formula; theory; remark; result
AlGaSb (75% Al)/In₀.₈₁₂₅Al₀.₁₈₇₅As₀.₉₃₇₅Sb₀.₀₆₂₅ heterojunction grown on InAs(001); HSE06+SOC; -; "conduction band offset (In₀.₈₁₂₅Al₀.₁₈₇₅As₀.₉₃₇₅Sb₀.₀₆₂₅ relative to Al₀.₇₅Ga₀.₂₅Sb) -1.117 eV; valence band offset (Al₀.₇₅Ga₀.₂₅Sb relative to In₀.₈₁₂₅Al₀.₁₈₇₅As₀.₉₃₇₅Sb₀.₀₆₂₅) 0.354 eV; calculated E_g(Al₀.₇₅Ga₀.₂₅Sb) 1.313 eV; calculated E_g(In₀.₈₁₂₅Al₀.₁₈₇₅As₀.₉₃₇₅Sb₀.₀₆₂₅) 0.550 eV"
Mg0.0625Zn0.9375O/Mg0.25Zn0.75O on Mg0.0625Zn0.9375O(0001); HSE06+SOC; -; "conduction band offset (Mg₀.₂₅Zn₀.₇₅O relative to Mg₀.₀₆₂₅Zn₀.₉₃₇₅O) 0.263 eV; calculated E_g(Mg₀.₀₆₂₅Zn₀.₉₃₇₅O) 2.606 eV; calculated E_g(Mg₀.₂₅Zn₀.₇₅O) 3.037 eV"
In₀.₃₁₂₅Ga₀.₆₈₇₅As₀.₇₅P₀.₂₅/In₀.₅Al₀.₅As₀.₀₆₂₅P₀.₉₃₇₅ heterojunction grown on GaAs(001); HSE06+SOC; -; "conduction band offset (In₀.₅Al₀.₅As₀.₀₆₂₅P₀.₉₃₇₅ relative to In₀.₃₁₂₅Ga₀.₆₈₇₅As₀.₇₅P₀.₂₅) 0.318 eV; valence band offset (In₀.₃₁₂₅Ga₀.₆₈₇₅As₀.₇₅P₀.₂₅ relative to In₀.₅Al₀.₅As₀.₀₆₂₅P₀.₉₃₇₅) 0.696 eV; calculated E_g(In₀.₃₁₂₅Ga₀.₆₈₇₅As₀.₇₅P₀.₂₅) 1.16 eV; calculated E_g(In₀.₅Al₀.₅As₀.₀₆₂₅P₀.₉₃₇₅) 2.18 eV"
SiGe (25% Ge)/SiGe (50% Ge) heterojunction grown on Si₀.₅Ge₀.₅(110); HSE06+SOC; -; "conduction band offset (Si₀.₅Ge₀.₅ relative to Si₀.₇₅Ge₀.₂₅) 0.156 eV; valence band offset (Si₀.₇₅Ge₀.₂₅ relative to Si₀.₅Ge₀.₅) -0.155 eV; calculated E_g(Si₀.₇₅Ge₀.₂₅) 0.990 eV; calculated E_g(Si₀.₅Ge₀.₅) 0.991 eV"
GeSn (12.5% Sn)/SiSn (12.5% Sn) heterojunction grown on Si₀.₈₇₅Sn₀.₁₂₅(001); HSE06+SOC; -; "conduction band offset (Si₀.₈₇₅Sn₀.₁₂₅ relative to Ge₀.₈₇₅Sn₀.₁₂₅) -0.300 eV; valence band offset (Ge₀.₈₇₅Sn₀.₁₂₅ relative to Si₀.₈₇₅Sn₀.₁₂₅) 0.808 eV; calculated E_g(Si₀.₈₇₅Sn₀.₁₂₅) 0.829 eV"
Zn0.75Mg0.25Se/Ge on Ge(110); HSE06+SOC; this method failed a lab check: barrier for electrons; conduction band offset (Ge relative to Zn₀.₇₅Mg₀.₂₅Se) -0.119 eV
InGaP (50% In)/In₀.₇₅Ga₀.₂₅As₀.₀₆₂₅P₀.₉₃₇₅ heterojunction grown on GaAs(001); HSE06+SOC; -; "conduction band offset (In₀.₇₅Ga₀.₂₅As₀.₀₆₂₅P₀.₉₃₇₅ relative to In₀.₅Ga₀.₅P) -0.256 eV; valence band offset (In₀.₅Ga₀.₅P relative to In₀.₇₅Ga₀.₂₅As₀.₀₆₂₅P₀.₉₃₇₅) -0.151 eV; calculated E_g(In₀.₅Ga₀.₅P) 1.94 eV; calculated E_g(In₀.₇₅Ga₀.₂₅As₀.₀₆₂₅P₀.₉₃₇₅) 1.53 eV"
KTaO₃/PbHf₀.₅Sn₀.₅O₃ heterojunction grown on BiInO₃(001); a dielectric-dependent hybrid+SOC; this method failed a lab check: barrier for electrons; conduction band offset (PbHf₀.₅Sn₀.₅O₃ relative to KTaO₃) 0.544 eV
InAlAs (25% In)/In₀.₅₆₂₅Ga₀.₄₃₇₅As₀.₈₁₂₅Sb₀.₁₈₇₅ heterojunction grown on InP(001); HSE06+SOC; -; "conduction band offset (In₀.₅₆₂₅Ga₀.₄₃₇₅As₀.₈₁₂₅Sb₀.₁₈₇₅ relative to In₀.₂₅Al₀.₇₅As) -0.774 eV; valence band offset (In₀.₂₅Al₀.₇₅As relative to In₀.₅₆₂₅Ga₀.₄₃₇₅As₀.₈₁₂₅Sb₀.₁₈₇₅) -0.572 eV; calculated E_g(In₀.₂₅Al₀.₇₅As) 1.753 eV; calculated E_g(In₀.₅₆₂₅Ga₀.₄₃₇₅As₀.₈₁₂₅Sb₀.₁₈₇₅) 0.407 eV"
In0.4375Al0.5625As/In0.4375Ga0.5625As on In0.4375Ga0.5625As(001); HSE06+SOC; -; "conduction band offset (In₀.₄₃₇₅Ga₀.₅₆₂₅As relative to In₀.₄₃₇₅Al₀.₅₆₂₅As) -0.581 eV; valence band offset (In₀.₄₃₇₅Al₀.₅₆₂₅As relative to In₀.₄₃₇₅Ga₀.₅₆₂₅As) -0.302 eV; calculated E_g(In₀.₄₃₇₅Al₀.₅₆₂₅As) 1.59 eV; calculated E_g(In₀.₄₃₇₅Ga₀.₅₆₂₅As) 0.710 eV"
La₀.₅Y₀.₅GaO₃/PbTiO₃ heterojunction grown on SrTiO₃(001); a dielectric-dependent hybrid+SOC; this method failed a lab check: barrier for electrons; conduction band offset (PbTiO₃ relative to La₀.₅Y₀.₅GaO₃) -2.159 eV
In₀.₂₅Al₀.₃₇₅Ga₀.₃₇₅As/InP heterojunction grown on InP(001); HSE06+SOC; -; "conduction band offset (InP relative to In₀.₂₅Al₀.₃₇₅Ga₀.₃₇₅As) -0.154 eV; valence band offset (In₀.₂₅Al₀.₃₇₅Ga₀.₃₇₅As relative to InP) 0.353 eV; calculated E_g(In₀.₂₅Al₀.₃₇₅Ga₀.₃₇₅As) 1.185 eV; calculated E_g(InP) 1.384 eV"
InPSb (43.75% Sb)/InAs heterojunction grown on GaSb(001); HSE06+SOC; -; "conduction band offset (InAs relative to InP₀.₅₆₂₅Sb₀.₄₃₇₅) -0.472 eV; valence band offset (InP₀.₅₆₂₅Sb₀.₄₃₇₅ relative to InAs) 0.222 eV; calculated E_g(InP₀.₅₆₂₅Sb₀.₄₃₇₅) 0.513 eV; calculated E_g(InAs) 0.263 eV"
Si0.875Sn0.125/Si0.59375Ge0.34375Sn0.0625 on Si0.8125Ge0.1875(001); HSE06+SOC; -; "conduction band offset (Si₀.₅₉₃₇₅Ge₀.₃₄₃₇₅Sn₀.₀₆₂₅ relative to Si₀.₈₇₅Sn₀.₁₂₅) 0.141 eV; valence band offset (Si₀.₈₇₅Sn₀.₁₂₅ relative to Si₀.₅₉₃₇₅Ge₀.₃₄₃₇₅Sn₀.₀₆₂₅) -0.0801 eV; calculated E_g(Si₀.₈₇₅Sn₀.₁₂₅) 0.692 eV; calculated E_g(Si₀.₅₉₃₇₅Ge₀.₃₄₃₇₅Sn₀.₀₆₂₅) 0.753 eV"
β-(Al₀.₂₅Ga₀.₇₅)₂O₃/β-Al₁.₅In₀.₂₅Ga₀.₂₅O₃ heterojunction grown on β-AlGaO₃(2̄01); a dielectric-dependent hybrid+SOC; -; "conduction band offset (β-Al1.5In0.25Ga0.25O3 relative to β-(Al0.25Ga0.75)2O3) 0.648 eV; calculated E_g(β-(Al0.25Ga0.75)2O3) 5.65 eV; calculated E_g(β-Al₁.₅In₀.₂₅Ga₀.₂₅O₃) 6.39 eV"
InGaAs (25% In)/Al₀.₆₈₇₅Ga₀.₃₁₂₅As₀.₇₅Sb₀.₂₅ heterojunction grown on GaAs(001); HSE06+SOC; -; "conduction band offset (Al₀.₆₈₇₅Ga₀.₃₁₂₅As₀.₇₅Sb₀.₂₅ relative to In₀.₂₅Ga₀.₇₅As) 0.454 eV; valence band offset (In₀.₂₅Ga₀.₇₅As relative to Al₀.₆₈₇₅Ga₀.₃₁₂₅As₀.₇₅Sb₀.₂₅) 0.0234 eV; calculated E_g(In₀.₂₅Ga₀.₇₅As) 0.950 eV; calculated E_g(Al₀.₆₈₇₅Ga₀.₃₁₂₅As₀.₇₅Sb₀.₂₅) 1.43 eV"
β-(Al0.25Ga0.75)2O3/β-(Al0.375Ga0.625)2O3 heterojunction grown on β-(Al0.375Ga0.625)2O3(010); a dielectric-dependent hybrid+SOC; -; "conduction band offset (β-(Al0.375Ga0.625)2O3 relative to β-(Al0.25Ga0.75)2O3) 0.298 eV; calculated E_g(β-(Al0.25Ga0.75)2O3) 5.624 eV; calculated E_g(β-(Al0.375Ga0.625)2O3) 5.973 eV"
BaTiO₃/PbTi₀.₅Ge₀.₅O₃ heterojunction grown on BaTiO₃(001); a dielectric-dependent hybrid+SOC; this method failed a lab check: barrier for electrons; conduction band offset (PbTi₀.₅Ge₀.₅O₃ relative to BaTiO₃) 0.826 eV
PbHf₀.₂₅Ti₀.₇₅O₃/KTa₀.₂₅Sb₀.₇₅O₃ heterojunction grown on PbHf₀.₂₅Ti₀.₇₅O₃(001); a dielectric-dependent hybrid+SOC; this method failed a lab check: barrier for electrons; conduction band offset (KTa₀.₂₅Sb₀.₇₅O₃ relative to PbHf₀.₂₅Ti₀.₇₅O₃) -0.941 eV
Ge/SiGe (96.875% Ge) heterojunction grown on Si(110); HSE06+SOC; -; "conduction band offset (Si₀.₀₃₁₂₅Ge₀.₉₆₈₇₅ relative to Ge) -0.00164 eV; calculated E_g(Ge) 0.173 eV"
InGaAs (31.25% In)/Al₀.₆₂₅Ga₀.₃₇₅As₀.₅₆₂₅Sb₀.₄₃₇₅ heterojunction grown on In₀.₃₇₅Al₀.₆₂₅As(001); HSE06+SOC; -; "conduction band offset (Al₀.₆₂₅Ga₀.₃₇₅As₀.₅₆₂₅Sb₀.₄₃₇₅ relative to In₀.₃₁₂₅Ga₀.₆₈₇₅As) 0.916 eV; valence band offset (In₀.₃₁₂₅Ga₀.₆₈₇₅As relative to Al₀.₆₂₅Ga₀.₃₇₅As₀.₅₆₂₅Sb₀.₄₃₇₅) -0.112 eV; calculated E_g(In₀.₃₁₂₅Ga₀.₆₈₇₅As) 0.719 eV; calculated E_g(Al₀.₆₂₅Ga₀.₃₇₅As₀.₅₆₂₅Sb₀.₄₃₇₅) 1.52 eV"